Calculated properties

With PET-MAD, in a cluster expansion on structures that the potential relaxed and DFT didn't, we obtain for B2 ScIr [#221] (pair: Ir Sc) a share of antisites at 1000 K by a learned potential's cluster expansion of 0.0 %. With PET-OMATPES, in a cluster expansion on structures that the potential relaxed and DFT didn't, we obtain for cubic Co2HfGe [#225] (pair: Ge Hf) a share of antisites at 1000 K by a learned potential's cluster expansion of 0.0 % and an ordering energy by a learned potential's cluster expansion of 222 meV per atom.